Computed values

## C9H6O2 (P-1)
r2SCAN+rVV10 results
E_hull: 296 meV atom⁻¹
cohesive energy: 5.36 eV/atom
D_calc: 1.47 g/cc

## TlYSeS (P-6m2)
r2SCAN+rVV10 results
E_hull: 6 meV atom⁻¹
cohesive energy: 4.78 eV/atom
D_calc: 6.20 g/cc
formation energy per atom including spin-orbit coupling: -1.627 eV/atom

## K(H2SO4)(HSO4) (P2_1/c)
DFT-r2SCAN results
E_hull: 0.0 meV atom⁻¹
cohesive energy: 4.05 eV/atom
D_calc: 2.22 g/cc

## Bi4O4Se3 (Amm2)
DFT-r2SCAN results
E_hull: 49 meV atom⁻¹
cohesive energy: 3.46 eV/atom
D_calc: 8.65 g/cc
formation energy per atom including spin-orbit coupling: -0.743 eV/atom